{"formula": "SbSeI", "sg": "No. 62", "xc": "HSE06 + SOC", "thermoelectric power of the undoped crystal parallel to the a axis at 900 K [μV/K]": -303, "b-axis Seebeck coefficient αb (undoped, T = 900 K) [μV/K]": -692, "intrinsic c-axis thermopower at 900 K [μV/K]": -545}